Simulation summary

r²SCAN run on KNd(SO₄)₂·H₂O (space group P2₁/c) finished: elastic constant (C44) = 19.7 GPa, elastic constant (C55) = 26.9 GPa, elastic constant (C66) = 21.1 GPa, elastic constant (C15) = 5.3 GPa, elastic constant (C25) = 10.9 GPa, elastic constant (C35) = 6.4 GPa
r2SCAN+U run on SrCo2(PO4)2 (space group P-1) finished: elastic constant (C24) = -2.5 GPa, elastic constant (C25) = 10.5 GPa, elastic constant (C26) = 5.9 GPa, elastic constant (C34) = 5.8 GPa, elastic constant (C35) = 12.0 GPa, elastic constant (C36) = 3.9 GPa
r²SCAN run on ScHfZrAl (space group Pmmm) finished: elastic constant (C11) = 140 GPa, elastic constant (C12) = 61.5 GPa, elastic constant (C13) = 64.3 GPa, elastic constant (C22) = 150 GPa, elastic constant (C23) = 71.9 GPa, elastic constant (C33) = 148 GPa
r²SCAN run on MoRh2Pt4 (space group C2/m) finished: elastic constant (C46) = 4.6 GPa
r²SCAN run on Ga2SeS2 (space group Cc) finished: elastic constant (C44) = 28.3 GPa, elastic constant (C55) = 25.3 GPa, elastic constant (C66) = 20.3 GPa, elastic constant (C15) = -3.0 GPa, elastic constant (C25) = -1.2 GPa, elastic constant (C35) = -4.4 GPa
r2SCAN+rVV10 run on C₁₈H₂₀Ag₂N₄O₆S₂ (space group P1̄) finished: elastic constant (C44) = 8.3 GPa, elastic constant (C55) = 7.3 GPa, elastic constant (C66) = 10.0 GPa, elastic constant (C14) = -1.4 GPa, elastic constant (C15) = -2.3 GPa, elastic constant (C16) = -10.5 GPa
r²SCAN run on As1 Nb3 Se3 (space group P6₃/m) finished: elastic constant (C11) = 133 GPa, elastic constant (C12) = 41.0 GPa, elastic constant (C13) = 68.7 GPa, elastic constant (C33) = 147 GPa, elastic constant (C44) = 66.1 GPa
r²SCAN run on Ag1 Ca2 N1 Zn1 (space group P2₁/m) finished: elastic constant (C46) = 6.9 GPa
r2SCAN+rVV10 run on C12H17KO (space group P21) (remark: elastically unstable) finished: elastic constant (C11) = 11.8 GPa, elastic constant (C12) = 8.4 GPa, elastic constant (C13) = 4.6 GPa, elastic constant (C22) = 16.7 GPa, elastic constant (C23) = 1.6 GPa, elastic constant (C33) = 19.3 GPa
r²SCAN run on Ag3 Ba4 Zn1 (space group Pmm2) finished: elastic constant (C11) = 32.0 GPa, elastic constant (C12) = 20.6 GPa, elastic constant (C13) = 14.2 GPa, elastic constant (C22) = 34.7 GPa, elastic constant (C23) = 20.5 GPa, elastic constant (C33) = 24.6 GPa
r²SCAN run on Sc5MgIn4 (space group Pmmm) finished: elastic constant (C44) = 60.7 GPa, elastic constant (C55) = 46.3 GPa, elastic constant (C66) = 60.2 GPa
r²SCAN run on Ag1 Mg1 O4 V1 (space group I4̄) finished: elastic constant (C16) = 0.9 GPa
r²SCAN run on ZnNi5Se8 (space group F-43m) finished: elastic constant (C11) = 113 GPa, elastic constant (C12) = 66.6 GPa, elastic constant (C44) = 35.3 GPa
r²SCAN run on In3 Rh4 Y1 (space group P4/mmm) finished: elastic constant (C11) = 237 GPa, elastic constant (C12) = 92.6 GPa, elastic constant (C13) = 134 GPa, elastic constant (C33) = 193 GPa, elastic constant (C44) = 72.8 GPa, elastic constant (C66) = 71.3 GPa
r2SCAN+U run on Mg30 Ni1 O32 V1 (space group P4/mmm) finished: elastic constant (C11) = 318 GPa, elastic constant (C12) = 94.4 GPa, elastic constant (C13) = 94.5 GPa, elastic constant (C33) = 318 GPa, elastic constant (C44) = 150 GPa, elastic constant (C66) = 150 GPa
r²SCAN run on Na₃VO₄·3H₂O (space group R3) finished: elastic constant (C11) = 77.4 GPa, elastic constant (C12) = 27.1 GPa, elastic constant (C13) = 30.0 GPa, elastic constant (C33) = 95.8 GPa, elastic constant (C44) = 28.4 GPa, elastic constant (C14) = 1.9 GPa
r²SCAN run on Sr3Pd2As4 (space group C2/m) finished: elastic constant (C11) = 98.7 GPa, elastic constant (C12) = 45.7 GPa, elastic constant (C13) = 40.4 GPa, elastic constant (C22) = 134 GPa, elastic constant (C23) = 51.9 GPa, elastic constant (C33) = 110 GPa
r2SCAN+rVV10 run on Ca2 Ga1 Rh1 (space group R3m) finished: elastic constant (C11) = 75.4 GPa, elastic constant (C12) = 54.0 GPa, elastic constant (C13) = 18.2 GPa, elastic constant (C33) = 29.8 GPa, elastic constant (C44) = 8.7 GPa, elastic constant (C14) = 3.8 GPa
r²SCAN run on Ti4CuO2 (space group Cmcm) finished: elastic constant (C11) = 287 GPa, elastic constant (C12) = 155 GPa, elastic constant (C13) = 133 GPa, elastic constant (C22) = 279 GPa, elastic constant (C23) = 130 GPa, elastic constant (C33) = 332 GPa
r²SCAN run on Fe2 Pd3 Rh1 (space group Cmmm) finished: elastic constant (C44) = 106 GPa, elastic constant (C55) = 105 GPa, elastic constant (C66) = 92.4 GPa
r²SCAN run on Au2 Ba2 Pt1 (space group C2/m) finished: elastic constant (C46) = 1.1 GPa
r²SCAN run on Ge1 Hf1 (space group Fm3̄m) finished: elastic constant (C11) = 279 GPa, elastic constant (C12) = 43.5 GPa, elastic constant (C44) = 35.0 GPa
r²SCAN run on Al2 Cu2 S1 Se3 (space group C2) finished: elastic constant (C11) = 120 GPa, elastic constant (C12) = 62.3 GPa, elastic constant (C13) = 47.1 GPa, elastic constant (C22) = 102 GPa, elastic constant (C23) = 60.9 GPa, elastic constant (C33) = 120 GPa
r²SCAN run on Cu1 Mn1 O1 Se1 (space group P4/nmm) finished: elastic constant (C11) = 203 GPa, elastic constant (C12) = 83.1 GPa, elastic constant (C13) = 13.6 GPa, elastic constant (C33) = 29.9 GPa, elastic constant (C44) = 1.8 GPa, elastic constant (C66) = 49.1 GPa